{"formula": "KClO3 phase I", "xc": "GGA-PBE", "unit cell volume (Z = 2) [Å³]": 189.3, "volume per atom [Å³]": 18.93}
{"formula": "HgZn3O4", "sg": "Pmn21", "xc": "r²SCAN", "volume of the conventional unit cell [Å³]": 208.8, "number of formula units Z": 2, "volume per atom [Å³]": 13.05}